Calculated properties

[PET-OMat-S (machine-learned potential)] MnScSb2 (P-3m1): unit-cell volume (Z = 1) = 90.79 Å³
[PBEsol+D3(BJ)] Al2BAs3 (I-4m2): unit-cell volume (Z = 2) = 233.3 Å³, volume per atom = 19.44 Å³
[DFT-PBEsol] TaNiSi (F-43m): unit-cell volume = 176.6 Å³, number of atoms in the cell = 12
[PET-OMat-S (machine-learned potential)] Mn-Fe-Ni compound MnFe₂Ni (#47): unit-cell volume = 45.11 Å³, number of formula units Z = 1
[DFT (r2SCAN)] Ca₃AlAsO₃ (#194): unit-cell volume = 314.0 Å³, number of formula units Z = 2, volume per atom = 19.62 Å³
[DFT (LDA)] V₂CS (#194): unit-cell volume (8 atoms) = 85.91 Å³
[DFT-PBE] PbCdSSe (#156): unit-cell volume = 101.8 Å³, number of formula units Z = 1, volume per atom = 25.46 Å³
[DFT (r2SCAN)] half-Heusler LiInSn (F-43m): unit-cell volume (12 atoms) = 302.5 Å³
[DFT-PBEsol] Ca3V2O8 (C2/m): unit-cell volume = 333.9 Å³, number of formula units Z = 2, volume per atom = 12.84 Å³
[hybrid DFT (HSE06)] CuIn₅S₈ (copper indium sulfide) (#216): unit-cell volume = 1238 Å³, number of formula units Z = 4, volume per atom = 22.10 Å³
[DFT-PBEsol] K₄Au₄Se₃S (#6): unit-cell volume = 387.1 Å³, number of formula units Z = 1
[DFT-PBEsol] Co-Zn-Pb compound Co₂ZnPb (#71): unit-cell volume = 109.4 Å³, number of atoms in the cell = 8, volume per atom = 13.68 Å³
[DFT (r2SCAN)] Ti-Tc-Be compound Ti₂TcBe (#123): unit-cell volume (4 atoms) = 55.68 Å³
[CHGNet 0.3.0+D3(BJ) (machine-learned potential)] GaAl₄As₅ (gallium aluminum arsenide) (#44): unit-cell volume = 450.5 Å³, number of atoms in the cell = 20
[HISS] Sr₂Pb₄TeSe₅ (#12): unit-cell volume = 735.4 Å³, number of formula units Z = 2
[r²SCAN+rVV10] Y-Ni-Al compound YNiAl₂ (#63): unit-cell volume (Z = 4) = 281.4 Å³